First-principles data

r2SCAN+rVV10 run on orthorhombic AlNbCl8 (Cmcm, #63) finished: mean atomic volume = 26.6 Å^3/atom
DFT-r2SCAN run on orthorhombic HfRhAs (Pnma, #62) finished: L* = 76, CIELAB red-green coordinate a* = 4, CIELAB b* (+ yellow, − blue) = 1, chroma (C*ab) = 4
DFT-HSE06 run on orthorhombic ScVO4 (Cmcm, #63), Si dopant on a vanadium site finished: (0/-) thermodynamic transition level above the valence band edge = 1.42 eV, (0/-) thermodynamic transition level below the conduction band edge = 3.21 eV
r2SCAN+U run on triclinic AgNi2TeO6 (P1, #1), at 600 K finished: upper cut-off frequency enclosing 50% of the integrated spectral thermal conductivity κ(ω) = 57 1/cm, upper cut-off frequency enclosing 90% of the integrated spectral thermal conductivity κ(ω) = 129 1/cm
DFT-r2SCAN run on Ta3Ge (P42/n) finished: phonon contribution to the Helmholtz free energy (T = 50 K) = 29 meV atom⁻¹, phonon contribution to the Helmholtz free energy (T = 100 K) = 25 meV atom⁻¹, phonon contribution to the Helmholtz free energy (T = 200 K) = 5 meV atom⁻¹, phonon contribution to the Helmholtz free energy (T = 298 K) = -26 meV atom⁻¹, phonon contribution to the Helmholtz free energy (T = 600 K) = -165 meV atom⁻¹, phonon contribution to the Helmholtz free energy (T = 1000 K) = -408 meV atom⁻¹
r2SCAN+rVV10 and r2SCAN run on monoclinic MgBe2Te3 (Cc, #9) finished: frequency of the strongest IR mode = 416 1/cm, intensity of the strongest infrared line = 557 km/mol, total IR intensity = 2282 km/mol, maximum polar LO phonon wavenumber = 470 1/cm
HSE06 with spin-orbit coupling where it matters, averaged at 300 K, over all directions run on tetragonal Ba2Mg3CdAs4 (P-4m2, #115), carriers: both finished: average effective mass of holes with the HSE06 hybrid functional = 0.60 m0
PBEsol+DMFT run on CaFeN3 (Cmcm) finished: largest long-lived d-shell local moment in the paramagnetic state = 0.318 μB, largest instantaneous d-shell moment m_inst = 1.807 μB, quasiparticle mass renormalization = 1.264